DFT results

Formula & Space group & Theory & Width of the hyperbolic frequency range [eV] & Mean ε2 over 800–2500 nm (interband only, no Drude term) \\
\hline
SnBi$_2$Te & #129 & r²SCAN+rVV10 & 0.44 & 62 \\